First-principles data

r²SCAN run on Ti6IrPt (space group Pm-3) finished: unit-cell volume = 126.0 Å³, number of formula units Z = 1
r²SCAN run on CaSi2 (space group Fddd) finished: unit-cell volume (24 atoms) = 493.7 Å³
GGA-PBEsol run on stannite Cu2ZnGeSe4 finished: unit-cell volume (16 atoms) = 343.3 Å³
GGA-PBE run on RbKCa2F6 (space group Fm-3m) finished: unit-cell volume (40 atoms) = 725.3 Å³
PBE+D3(BJ) run on Ga2Al3As4Sb (space group R3m) finished: unit-cell volume (hexagonal axes) = 724.9 Å³, number of formula units Z = 3
HSE run on Mo2VN3 (space group Amm2) finished: unit-cell volume = 112.2 Å³, number of atoms in the cell = 12
r²SCAN run on Cs3LiPb4 (space group Cmcm) finished: unit-cell volume = 1523 Å³, number of formula units Z = 4, volume per atom = 47.60 Å³
MACE-MPA-0 (machine-learned potential) run on Mn2Fe2Co10NiPd (space group I4/mmm) finished: unit-cell volume = 371.2 Å³, number of formula units Z = 2, volume per atom = 11.60 Å³
r2SCANh run on Ga2Se5 (space group C2) finished: unit-cell volume (Z = 2) = 378.0 Å³, volume per atom = 27.00 Å³
GGA-PBEsol run on CdAl4Sb4Te (space group R3m) finished: unit-cell volume (hexagonal axes) = 901.4 Å³, number of formula units Z = 3, volume per atom = 30.05 Å³
r2SCAN+D3(BJ) run on BiSeCl (space group P6_3mc) finished: unit-cell volume = 178.1 Å³, number of formula units Z = 2
GGA-PBEsol run on TiSn3O8 (space group C222) finished: unit-cell volume = 317.8 Å³, number of atoms in the cell = 24
MACE-MPA-0 (machine-learned potential) run on C15 ZrNi2 finished: unit-cell volume = 335.7 Å³, number of formula units Z = 8
SevenNet-l3i5 (machine-learned potential) run on NbPdGe (space group I4mm) (remark: doubtful: it relaxed to a cell whose proportions differ from the given one's by over 8%) finished: unit-cell volume (Z = 2) = 97.11 Å³, volume per atom = 16.18 Å³
PBE+U run on cubic BaTiO3 (space group Pm-3m) finished: unit-cell volume (Z = 1) = 65.92 Å³
r²SCAN run on AlTaPt2 (space group Pmm2) finished: unit-cell volume = 62.43 Å³, number of atoms in the cell = 4
HISS run on CoNi4Ag3 (space group Cmmm) (remark: doubtful) finished: unit-cell volume = 233.1 Å³, number of atoms in the cell = 16
r2SCAN+D3(BJ)-ATM+SOC run on Sr2HgSn (space group I4/mmm) finished: unit-cell volume = 254.4 Å³, number of atoms in the cell = 8
r2SCAN+rVV10 run on La2O2Br (space group I4/mmm) finished: unit-cell volume (Z = 2) = 216.0 Å³
r2SCAN+rVV10 run on Y4Ni3Bi8 (space group P-4m2) finished: unit-cell volume (Z = 1) = 376.1 Å³
GGA-PBE run on Ni2OS (space group R-3m) finished: unit-cell volume (hexagonal axes, 12 atoms) = 133.9 Å³
r2SCAN+rVV10 run on Cs3Sr2Br2Cl5 (space group I4/mmm) finished: unit-cell volume = 913.2 Å³, number of formula units Z = 2
r²SCAN run on PbAl2Te4 (space group I422) finished: unit-cell volume = 459.9 Å³, number of formula units Z = 2
HSE run on Rh2BiAsS2 (space group P2_1) finished: unit-cell volume = 212.9 Å³, number of atoms in the cell = 12